At the r2SCAN and r2SCAN+rVV10 level, GaAlSeS (space group P3m1) (remark: signs depend on the cell's orientation) shows an electronic part of the linear electro-optic coefficient r33 of -1.39 pm/V, an electronic part of the linear electro-optic coefficient r22 of -0.98 pm/V, an electronic part of the linear electro-optic coefficient r51 of 0.66 pm/V and an electronic part of the linear electro-optic coefficient r13 of 0.50 pm/V.
At the r2SCAN level, silver scandium indium sulfide (Ag₂ScInS₄) (space group I4̄, tetragonal) (remark: signs depend on the cell's orientation) shows an electronic part of the linear electro-optic coefficient r63 of -3.06 pm/V, an electronic part of the linear electro-optic coefficient r41 of -3.08 pm/V, an electronic part of the linear electro-optic coefficient r13 of 0.06 pm/V and an electronic part of the linear electro-optic coefficient r51 of 0.06 pm/V.